glassy GeSbSe (atomic ratio Ge:Sb:Se = 30:37:33)
functional: r2SCAN+rVV10
remark: a learned potential made the glass; this method failed its lab check; its conductivities tend to be low
thermal conductivity at 600 K from Allen-Feldman theory: 0.169 W m-1 K-1

mu-Mo6Co7
functional: r2SCAN
ε′(633 nm): -7.3
absorptive part ε2 of the complex permittivity for 633 nm light: 29

tetragonal PdPt6Sb [P4/mmm]
functional: r2SCAN
plasma frequency: 4.25 eV
Fermi-surface rms average of vF: 3.08 ×10⁵ m/s
resistivity–mean free path product (ρλ): 9.23 ×10⁻¹⁶ Ω m²
min. plasma freq.: 4.11 eV
maximum plasma energy ħω_p: 4.31 eV
ρλ product along the best axis: 9.13 ×10⁻¹⁶ Ω m²

trigonal Te3S [P3121]
functional: r2SCAN+rVV10
G-modulus: 13 GPa
tensile modulus: 33 GPa

La2Au2As3 [C2/m]
functional: r2SCAN
⟨q_Bader⟩(La): 1.65 e
⟨q_Bader⟩(Au): -0.46 e
⟨q_Bader⟩(As): -0.79 e

Y6PdZn5 [Immm]
functional: r2SCAN
G-modulus: 36.3 GPa
tensile modulus: 92.8 GPa
lateral contraction ratio ν: 0.28
volumetric mass density: 5.98 g/cm^3
bulk modulus −V(∂P/∂V): 69.8 GPa
universal anisotropic index: 0.27

C16H14K2N6O5 [C2], electrons
functional: HSE06+SOC
S (600 K, doping 1e+18 cm⁻³): -667 μV K⁻¹
S (600 K, doping 1e+19 cm⁻³): -469 μV K⁻¹
S (600 K, doping 1e+20 cm⁻³): -270 μV K⁻¹
S (600 K, doping 1e+21 cm⁻³): -75 μV K⁻¹

trigonal SnGe5 [P3m1], P = 3 GPa
functional: r2SCAN
frequency of the lowest Γ-point optical mode (negative values denote imaginary frequencies): 46.66 cm-1

cubic LiHfIrSi [F-43m]
functional: r2SCAN
electron DOS effective mass: 1.0 m₀
300 K effective density of conduction-band states NC: 2.6e+19 cm^-3
energy separation to the next conduction band: 0.30 eV
effective mass of a hole (m*h): 0.79 m₀
hole density-of-states effective mass: 3.6 m₀
NV (300 K): 1.7e+20 cm^-3

orthorhombic Al3InNPAs2 [Amm2]
functional: HSE06
electronic DOS in a window of about ±0.4 eV centered on the Fermi energy: 0.097 states/eV per atom

orthorhombic Ba4TeS3 [Cmmm]
functional: r2SCAN+rVV10
single-axis rms displacement u_rms (Ba, 0 K): 0.041 Å
single-axis rms displacement u_rms (Te, 0 K): 0.040 Å
single-axis rms displacement u_rms (S, 0 K): 0.059 Å

tetragonal ZnAc2O4 [I4/mmm], (001) in-plane biaxial strain of +1%, no out-of-plane cell relaxation
functional: AK13
average electron effective mass: 0.62 m₀